Simulation summary

Ni2Ti4As3 (space group No. 38) (j: 0.0, double counting: fixed, bands: pbesol, kelvin: 600) was studied in PBEsol+DMFT at 600 K with J = 0 eV and a fixed double counting, paramagnetic, where its paramagnetic DMFT band gap equals 0.0 eV, its m*/m_band (DMFT) equals 1.22, its Sommerfeld parameter γ per f.u. in dynamical mean-field theory (DMFT) equals 16.0 mJ/(mol K²), its largest PM-state long-lived site magnetic moment along one axis calculated with DMFT equals 0.11 Bohr magnetons and its largest DMFT instantaneous local moment m_inst along the spin quantisation axis equals 1.503 Bohr magnetons.